Computed values

| compound | symmetry | method | result |
|---|---|---|---|
| triclinic Ag₂PdAuCl₆ | P1, triclinic | r2SCAN+rVV10 | magnitude of the spin contribution to the gold magnetic moment in the presence of SOC 0.37 μ_B |
| cubic TaNbWMn | F-43m, cubic | DFT (r2SCAN) | magnitude of the spin contribution to the tantalum magnetic moment in the presence of SOC 0.26 μ_B; magnitude of the spin contribution to the niobium magnetic moment in the presence of SOC 0.31 μ_B; magnitude of the spin contribution to the tungsten magnetic moment in the presence of SOC 0.15 μ_B; magnitude of the spin contribution to the manganese magnetic moment in the presence of SOC 1.43 μ_B; net spin magnetic moment including spin–orbit interaction 0.71 μB per formula unit |
| monoclinic bismuth nickel manganese oxide | P2₁/c, monoclinic | r2SCAN+U | magnitude of the spin contribution to the nickel magnetic moment in the presence of SOC 1.66 μ_B; magnitude of the spin contribution to the manganese magnetic moment in the presence of SOC 2.73 μ_B; net spin magnetic moment including spin–orbit interaction 4.99 μB per formula unit |
| orthorhombic YbNi₅Si₃ | Pnma, orthorhombic | DFT (r2SCAN) | magnitude of the spin contribution to the ytterbium magnetic moment in the presence of SOC 0.16 μ_B |
| tetragonal UCoGa₅ | P4/mmm, tetragonal | DFT (r2SCAN) | magnitude of the spin contribution to the uranium magnetic moment in the presence of SOC 1.99 μ_B; magnitude of the spin contribution to the cobalt magnetic moment in the presence of SOC 0.70 μ_B |
| tetragonal PaSbTe | P4/nmm, tetragonal | r2SCAN+rVV10 | magnitude of the spin contribution to the protactinium magnetic moment in the presence of SOC 1.05 μ_B |
| orthorhombic TaFe₂B₄ | Immm, orthorhombic | DFT (r2SCAN) | magnitude of the spin contribution to the iron magnetic moment in the presence of SOC 1.95 μ_B |
| monoclinic BaOs₂O₈ | C2/m, monoclinic | r2SCAN+rVV10 | magnitude of the spin contribution to the osmium magnetic moment in the presence of SOC 0.27 μ_B |
| monoclinic KTlCo₂Cl₆ | C2/c, monoclinic | r2SCAN+U+rVV10 | magnitude of the spin contribution to the cobalt magnetic moment in the presence of SOC 2.57 μ_B |
| trigonal PbFePuO₆ | P-31c, trigonal | r2SCAN+U | magnitude of the spin contribution to the iron magnetic moment in the presence of SOC 3.95 μ_B; magnitude of the spin contribution to the plutonium magnetic moment in the presence of SOC 1.17 μ_B |
| Fe3Sb4O6F6 | R3m | r2SCAN+U | magnitude of the spin contribution to the iron magnetic moment in the presence of SOC 3.48 μ_B |
| tetragonal FeInTeO₆ | P4₂nm, tetragonal | r2SCAN+U | magnitude of the spin contribution to the iron magnetic moment in the presence of SOC 4.05 μ_B |
| monoclinic HgTcF₅ | C2/c, monoclinic | DFT (r2SCAN) | magnitude of the spin contribution to the technetium magnetic moment in the presence of SOC 1.62 μ_B |
| orthorhombic La₃Ag₂Sn | Cmmm, orthorhombic | DFT (r2SCAN) | magnitude of the spin contribution to the lanthanum magnetic moment in the presence of SOC 0.15 μ_B; net spin magnetic moment including spin–orbit interaction 0.95 μB per formula unit |
| tetragonal Mn₆FePt | P4/mmm, tetragonal | DFT (r2SCAN) | magnitude of the spin contribution to the iron magnetic moment in the presence of SOC 2.67 μ_B; net spin magnetic moment including spin–orbit interaction 9.83 μB per formula unit |
| tetragonal Fe₄Pt₅Zn | P4/mmm, tetragonal | DFT (r2SCAN) | magnitude of the spin contribution to the iron magnetic moment in the presence of SOC 3.29 μ_B; net spin magnetic moment including spin–orbit interaction 14.33 μB per formula unit |
| orthorhombic CuInUTe₃ | Cmcm, orthorhombic | r2SCAN+rVV10 | magnitude of the spin contribution to the uranium magnetic moment in the presence of SOC 2.06 μ_B; net spin magnetic moment including spin–orbit interaction 1.93 μB per formula unit |
| monoclinic In₂UI₈ | C2/m, monoclinic | r2SCAN+rVV10 | magnitude of the spin contribution to the uranium magnetic moment in the presence of SOC 1.98 μ_B |
| monoclinic Rb₂CdU₂Te₆ | C2/m, monoclinic | r2SCAN+rVV10 | magnitude of the spin contribution to the uranium magnetic moment in the presence of SOC 2.08 μ_B |
| Ca2RhSnO6 | P21/c | DFT (r2SCAN) | magnitude of the spin contribution to the rhodium magnetic moment in the presence of SOC 0.49 μ_B |
| TlGeRuO6 | P312 | DFT (r2SCAN) | magnitude of the spin contribution to the ruthenium magnetic moment in the presence of SOC 1.47 μ_B |
| monoclinic FePa₂S₆ | P2₁/c, monoclinic | DFT (r2SCAN) | magnitude of the spin contribution to the iron magnetic moment in the presence of SOC 3.32 μ_B |
| monoclinic Mg₅NpN₅ | C2/m, monoclinic | DFT (r2SCAN) | magnitude of the spin contribution to the neptunium magnetic moment in the presence of SOC 1.07 μ_B |
| tetragonal FrCuF₃ | I4/mcm, tetragonal | DFT (r2SCAN) | magnitude of the spin contribution to the copper magnetic moment in the presence of SOC 0.70 μ_B |
| cubic Ba₂PbPuO₆ | Fm-3m, cubic | DFT (r2SCAN) | magnitude of the spin contribution to the plutonium magnetic moment in the presence of SOC 3.28 μ_B |
| tetragonal Mn₂Ir₉Zn | P4/mmm, tetragonal | DFT (r2SCAN) | magnitude of the spin contribution to the manganese magnetic moment in the presence of SOC 3.32 μ_B |
| LiTlVI6 | C2 | r2SCAN+U+rVV10 | magnitude of the spin contribution to the vanadium magnetic moment in the presence of SOC 2.04 μ_B |
| monoclinic SrIn₂NpBr₈ | P2/m, monoclinic | r2SCAN+rVV10 | magnitude of the spin contribution to the neptunium magnetic moment in the presence of SOC 2.86 μ_B |
| monoclinic Cs₃Ag₂PuCl₈ | C2/m, monoclinic | r2SCAN+U | magnitude of the spin contribution to the plutonium magnetic moment in the presence of SOC 4.54 μ_B; net spin magnetic moment including spin–orbit interaction 4.86 μB per formula unit |
| monoclinic Am₅Ru₂O₁₂ | C2/m, monoclinic | DFT (r2SCAN) | magnitude of the spin contribution to the americium magnetic moment in the presence of SOC 5.06 μ_B; magnitude of the spin contribution to the ruthenium magnetic moment in the presence of SOC 1.00 μ_B; magnitude of the spin contribution to the oxygen magnetic moment in the presence of SOC 0.12 μ_B; net spin magnetic moment including spin–orbit interaction 24.20 μB per formula unit |
| monoclinic Na₃Mg₂US₆ | C2/m, monoclinic | DFT (r2SCAN) | magnitude of the spin contribution to the uranium magnetic moment in the presence of SOC 1.10 μ_B |
| Hf4FeZn3 | P4/mmm | DFT (r2SCAN) | magnitude of the spin contribution to the iron magnetic moment in the presence of SOC 1.64 μ_B |